With r2SCAN meta-GGA, we obtain for Rb2U3RuO12 (R-3m) an electron effective mass in the ab plane of 6.5 m0 and an electron effective mass along c of 1.9 m0.
With DFT (PBEsol), we obtain for the (1 1 0) surface plane of tetragonal V5MnFe4 (P4/mmm) (6.0 Å thick film) a D(E) averaged from about 0.2 eV below to about 0.2 eV above EF of 0.892 states/eV per atom, a spin polarization ratio near the Fermi energy of -1.48 % and a maximum local spin moment of 0.067 μB.